DFT results

HSE06 hybrid DFT run on Rb4Zr3Te16 (space group C2/c) finished: theoretical least direct gap = 1.53 eV, theoretical band gap with spin-orbit coupling = 1.45 eV, theoretical least direct gap with spin-orbit coupling = 1.45 eV
HSE06 hybrid DFT run on Cs3Sn2Br7 (space group I4/mmm) finished: theoretical least direct gap = 1.30 eV, theoretical band gap with spin-orbit coupling = 1.08 eV, theoretical least direct gap with spin-orbit coupling = 1.08 eV
HSE06 hybrid DFT run on Sr2V(PO4)3 (space group C2/c) finished: theoretical least direct gap = 2.21 eV, theoretical band gap with spin-orbit coupling = 2.18 eV
HSE06 hybrid DFT run on Ag4AlF7 (space group C2/m) finished: theoretical least direct gap = 2.52 eV, theoretical band gap with spin-orbit coupling = 2.46 eV